Computed values

crystal, space group, functional, ω_p [eV], r.m.s. Fermi speed [×10⁵ m/s], figure of merit ρ_0λ [×10⁻¹⁶ Ω m²], "ω_p,min [eV]", "ω_p,max [eV]", figure of merit ρλ along the optimal transport axis [×10⁻¹⁶ Ω m²]
V2Ni8Ge, "C2/m, #12", r2SCAN meta-GGA, 2.49, 1.87, 16.7, 2.26, 2.75, 13.7
NiCu5Ge2, "Pbam, #55", r2SCAN meta-GGA, 6.33, 7.04, 9.02, 5.95, 6.60, 8.16
Zr2Zn3Sn, Fmmm, r2SCAN meta-GGA, 2.90, 4.14, 26.8, 2.15, 3.96, 15.8
MgCoGe, "Pnma, #62", r2SCAN meta-GGA, 1.58, 2.01, 43.0, 1.41, 1.74, 38.6
V3Rh2Pt, "Imma, #74", r2SCAN meta-GGA, 4.36, 3.56, 10.3, 3.81, 5.01, 7.77
Ag6PtF12, "R-3, #148", r2SCAN meta-GGA, 0.65, 0.78, 95.8, 0.50, 0.71, 84.2
Mg3In2Sn, "Cmmm, #65", r2SCAN meta-GGA, 8.19, 12.8, 9.80, 7.80, 8.76, 9.05
Ca8LaPd6, "R-3, #148", r2SCAN meta-GGA, 2.40, 4.21, 37.5, 2.34, 2.52, 33.2
ScPd3Ga, Cmcm, r2SCAN meta-GGA, 4.83, 5.72, 12.8, 3.68, 5.49, 10.4
LuFeC2, "Amm2, #38", r2SCAN meta-GGA, 3.33, 3.44, 17.3, 2.41, 4.20, 12.3
BaCa2Ag6, P6/mmm, r2SCAN meta-GGA, 4.51, 7.70, 19.7, 3.95, 4.77, 17.8
KLiAg2Cl6, "P1, #1", r2SCAN+rVV10, 0.57, 1.99, 339, 0.33, 0.86, 173
La8Co2Ni, "Cm, #8", r2SCAN meta-GGA, 1.64, 1.77, 35.4, 1.42, 1.89, 30.1
Sr3Pd4In4, "Immm, #71", r2SCAN meta-GGA, 3.94, 5.97, 19.9, 3.32, 4.46, 14.7
Ag3ZnGa7, "C2/m, #12", r2SCAN meta-GGA, 6.17, 9.42, 12.8, 5.57, 6.74, 11.1
Cu3Sn3S8, "R-3m, #166", r2SCAN meta-GGA, 0.93, 1.52, 102, 0.83, 0.97, 90.2
Ni4CdP3, "Imm2, #44", r2SCAN meta-GGA, 3.74, 4.03, 15.7, 3.24, 4.55, 11.6
MgPd3Sb, "P2/m, #10", r2SCAN meta-GGA, 4.10, 5.86, 18.4, 3.49, 4.87, 13.4
CaFeNb2N4, "Cmcm, #63", r2SCAN meta-GGA, 1.62, 2.53, 52.7, 0.90, 2.15, 33.6
SrZrRh2, "P4/mmm, #123", r2SCAN meta-GGA, 4.10, 6.38, 19.5, 4.00, 4.29, 17.5
MgRhGe, "I4/mmm, #139", r2SCAN meta-GGA, 4.66, 8.18, 19.1, 3.96, 4.98, 17.5
Ba2AuIn4Ge3, P-4m2, r2SCAN meta-GGA, 2.75, 4.84, 35.8, 1.11, 3.28, 26.0
V4Ru5Zn, "P4/mmm, #123", r2SCAN meta-GGA, 3.76, 3.15, 12.7, 1.72, 4.44, 9.07
ScRhAl2, "Cmcm, #63", r2SCAN meta-GGA, 4.62, 4.90, 11.8, 4.34, 4.76, 11.0
Hf2Pd3Au3, "R32, #155", r2SCAN meta-GGA, 4.06, 5.04, 16.6, 4.04, 4.12, 16.2
W2Si, I4/mcm, r2SCAN meta-GGA, 5.51, 5.61, 9.61, 4.86, 6.62, 6.67
Cu3Au2Zn6, "Imm2, #44", r2SCAN meta-GGA, 6.36, 9.73, 12.2, 5.67, 7.20, 9.85
CoPt2, "Cmcm, #63", r2SCAN meta-GGA, 4.66, 4.00, 10.5, 4.53, 4.84, 9.41
AgAuGa, "P-6m2, #187", r2SCAN meta-GGA, 7.19, 10.3, 11.0, 6.14, 7.66, 10.2
Hf3SnC, "Cmcm, #63", r2SCAN meta-GGA, 3.89, 5.07, 17.1, 2.64, 5.14, 10.1
NpPd2Au3, Imm2, r2SCAN meta-GGA, 2.95, 5.71, 33.0, 2.54, 3.31, 27.1
SrLaPd2, "Amm2, #38", r2SCAN meta-GGA, 3.95, 5.09, 16.6, 3.40, 4.38, 13.9